Computed values

DFT-PBEsol run on Hf2AlC (space group R-3m, rhombohedral) finished: softest optical mode frequency at q = 0 (negative if unstable) = 135.2 cm^-1
DFT-HSE06 run on ScRh2In (space group Fm-3m, cubic) finished: softest optical mode frequency at q = 0 (negative if unstable) = 170.9 cm^-1
DFT-PBEsol run on Li2Zn2PSb (space group R3m, rhombohedral) finished: softest optical mode frequency at q = 0 (negative if unstable) = 62.47 cm^-1
DFT-PBEsol run on Ru2CuAl (space group I4/mmm, tetragonal), at the lattice parameters of Pt2CuAl finished: softest optical mode frequency at q = 0 (negative if unstable) = 111.4 cm^-1
DFT-r2SCAN run on Ca3BBiO3 (space group P63/mmc, hexagonal) (remark: doubtful: two programs disagree under PBEsol) finished: softest optical mode frequency at q = 0 (negative if unstable) = 57.04 cm^-1
PET-MAD-S 1.6+D3(BJ) (machine-learned potential) run on ordered Sn1.5Si1.5Pb (space group P3m1, trigonal), ε_biax = -0.5% in the (10-10) plane finished: softest optical mode frequency at q = 0 (negative if unstable) = 31.30 cm^-1
DFT-PBEsol run on Ag2ZnTiS4 (space group I-4, tetragonal) finished: softest optical mode frequency at q = 0 (negative if unstable) = 34.84 cm^-1, direction-averaged optical dielectric constant = 9.123, long-wavelength refractive index n_∞ averaged over polarisation directions = 3.020
PET-OMAD-S (machine-learned potential) run on BaP4 (space group P21/c, monoclinic) (remark: doubtful: it relaxed to a cell whose proportions differ from the given one's by over 8%) finished: softest optical mode frequency at q = 0 (negative if unstable) = -31.86 cm^-1
DFT-PBEsol run on LiKHgTe (space group F-43m, cubic) finished: softest optical mode frequency at q = 0 (negative if unstable) = 49.54 cm^-1, birefringence (n_e − n_o) = 0.000
DFT-r2SCAN run on AuAl (space group P6/mmm, hexagonal) finished: softest optical mode frequency at q = 0 (negative if unstable) = -73.99 cm^-1
DFT (LDA) run on Ti2SiAsTe2 (space group P-4m2) finished: softest optical mode frequency at q = 0 (negative if unstable) = 72.90 cm^-1
DFT-PBEsol run on Y2InSi (space group Amm2) finished: softest optical mode frequency at q = 0 (negative if unstable) = 98.95 cm^-1, total EPC strength λ = 0.295, electronic mean free path ℓ at 300 K = 5.558 nm
EAM (force field) run on Pd3Cu (space group Pmm2, orthorhombic) finished: softest optical mode frequency at q = 0 (negative if unstable) = 85.10 cm^-1
rVV10 run on PdSe2Br6 (space group P-1, triclinic), P = 4 GPa finished: softest optical mode frequency at q = 0 (negative if unstable) = 47.46 cm^-1
DFT-r2SCAN run on KLuSe2 (space group P-3m1, trigonal), ε_biax = +2% in the (10-10) plane finished: softest optical mode frequency at q = 0 (negative if unstable) = 72.67 cm^-1, direction-averaged optical dielectric constant = 4.905, long-wavelength refractive index n_∞ averaged over polarisation directions = 2.215
DFT-r2SCAN run on NaZnSeH (space group R-3m, rhombohedral), ε_biax = -0.75% in the (11-20) plane finished: softest optical mode frequency at q = 0 (negative if unstable) = 51.53 cm^-1, direction-averaged optical dielectric constant = 4.620, long-wavelength refractive index n_∞ averaged over polarisation directions = 2.149